With r²SCAN+rVV10, we obtain for RbGdCdS3 (Cmcm) a total magnetic moment of 0.00 μB per formula unit.

With r²SCAN+rVV10, we obtain for Ba6Pd2Au (C2/m, monoclinic) a net magnetic moment of 0.59 μB per formula unit.

Calculations on LaAgCu2F8 (I-4, tetragonal) with r²SCAN+U yield a magnetic moment per formula unit of 2.00 μB.

With r²SCAN, we obtain for Cd(IO3)2 (P3) a magnetic moment of 0.00 μB per formula unit.

Calculations on Y2Fe3Al (R-3m, rhombohedral) with r²SCAN yield a magnetic moment of 0.00 μB per formula unit.

Calculations on CaCoSiH (P4/nmm) with r²SCAN yield a total spin moment per formula unit of 0.00 μB.

With r²SCAN+rVV10, we obtain for BiAlO3 (P2_1/c, monoclinic) a magnetic moment of 0.00 μB per formula unit.

Calculations on Sc2SeS2 (Immm) with HSE06 yield a total spin moment of 0.00 μB per formula unit.